Simulation summary

1. thorium nitride iodide (ThNI) (#129), manganese on the thorium site (Mn_Th): r2SCAN+rVV10 with HSE06 band edges (remark: further charges may be stable) emission width at 300 K (hole capture at charge -2) 0.57 eV
2. CdSiAsP (#9), silicon vacancy (V_Si): r2SCAN with HSE06 band edges emission width at 300 K (hole capture at charge -2) 0.33 eV
3. CaMg(AsO4)F (#15), silicon on the arsenic site (Si_As): r2SCAN with HSE06 band edges (remark: further charges may be stable) emission width at 300 K (electron capture at charge 0) 0.76 eV
4. KNa2BO3 (Pmmn), Pm on Na's site: r2SCAN with HSE06 band edges (remark: further charges may be stable) emission width at 300 K (hole capture at charge +1) 0.64 eV
5. Rb2Cd(SeO3)2 (R-3m), Li on Cd's site: r2SCAN with HSE06 band edges (remark: further charges may be stable) emission width at 300 K (electron capture at charge 0) 0.69 eV
6. Na2BeSiO4 (#14), oxygen vacancy (V_O), Wyck. 4e, frac. coords [0.06, 0.24, 0.38]: r2SCAN with HSE06 band edges (remark: further charges may be stable) emission width at 300 K (electron capture at charge +1) 0.82 eV
7. pseudowollastonite-type YSiO2N (#15), nitrogen vacancy (V_N), Wyckoff site 8f, x = 0.1, y = 0.34, z = 0.12: r2SCAN with HSE06 band edges (remark: further charges may be stable; By its imaginary polar vibration the perfect crystal would distort at 0 K, and these numbers are for the undistorted form) emission width at 300 K (electron capture at charge +3) 0.93 eV
8. inverse spinel zinc orthostannate (#74), oxygen vacancy (V_O), Wyckoff position 8h (0, 0.02, 0.23): r2SCAN with HSE06 band edges (remark: further charges may be stable) emission width at 300 K (hole capture at charge +1) 0.58 eV
9. lutetium niobate (LuNbO4) (#13), titanium on the niobium site (Ti_Nb): r2SCAN with HSE06 band edges emission width at 300 K (electron capture at charge 0) 0.66 eV
10. Cd3BeS4 (#121), nickel on the cadmium site (Ni_Cd), Wyck. 2a, frac. coords. 0 0 0: r2SCAN with HSE06 band edges emission width at 300 K (hole capture at charge -1) 0.33 eV
11. Ca2BiO2(AsO4) (#36), oxygen vacancy (V_O), Wyck. 8b, frac. coords. 0.15 0.5 0.75: r2SCAN with HSE06 band edges (remark: further charges may be stable) emission width at 300 K (hole capture at charge 0) 0.57 eV
12. La3ZnGaSe7 (#173), antisite lanthanum on the gallium sublattice (La_Ga): r2SCAN+rVV10 with HSE06 band edges emission width at 300 K (hole capture at charge -2) 0.37 eV
13. bismuth metasilicate (Bi2SiO5) (#36), nitrogen on the oxygen site (N_O), Wyck. 4a, frac. coords. 0 0.48 0.7: r2SCAN with HSE06 band edges emission width at 300 K (electron capture at charge 0) 0.61 eV
14. 2H-molybdenum sulfide selenide (#186), fluorine on the selenium site (F_Se): r2SCAN+rVV10 with HSE06 band edges emission width at 300 K (electron capture at charge +1) 0.31 eV
15. scandium sesquisulfide (Sc2S3) (#70), phosphorus on the sulfur site (P_S), Wyckoff position 32h (0.12, 0.37, 0.21): r2SCAN with HSE06 band edges (remark: further charges may be stable) emission width at 300 K (electron capture at charge 0) 0.39 eV
16. SrNiF6 (#166), sodium on the strontium site (Na_Sr): r2SCAN with HSE06 band edges (remark: further charges may be stable) emission width at 300 K (electron capture at charge 0) 0.53 eV